Q: What does DFT-r2SCAN give for CaCo4Ga2Y2 (C2/m)?
A: The C44 is 57.1 GPa, the C55 is 20.0 GPa, the C66 is 25.5 GPa, the C15 is -9.2 GPa, the C25 is 7.4 GPa and the C35 is 14.9 GPa.

Task: estimate the DFT-r2SCAN result for CuGeTi (P4/nmm) (with the lattice vectors of ZrCuGe).
Answer: resistivity ρ at 300 K 27.4 uOhm cm

Task: estimate the r2SCAN+rVV10 result for K2Pb2S6U (C2/m).
Answer: hole effective mass along the b axis 0.63 mₑ, hole mass along the a-axis 0.76 mₑ and effective mass of holes along c* 13 mₑ

Task: estimate the DFT-r2SCAN result for Ag2Ba8Pt3 (C2/m).
Answer: EFG V_zz (Ag) 1.88 ×10²¹ V/m² and asymmetry parameter of the electric field gradient at Ag 0.79

Q: What does r2SCAN+U give for O14P4V3Zn (P21/c)?
A: The hole mass 8° off the c-axis is 22 mₑ.

Task: estimate the r2SCAN+U result for MnPtAsO6 (C2/c) (at 600 K).
Answer: median v_g of heat-carrying phonons along the κ_max direction 2.8 km s⁻¹ and median τ_ph (heat carriers, highest-κ direction) 5.5 ps

Task: estimate the DFT-HSE06 result for Mg(Y) in Al4O15Sr6Y2 (C2).
Answer: trap level E_t − E_v (-1/+1) 0.86 eV and trap depth E_c − E_t (-1/+1) 4.86 eV

Task: estimate the mBEEF result for Li8Mn4Br15Cl (Imm2).
Answer: largest atomic spin magnetic moment 4.566 μ_B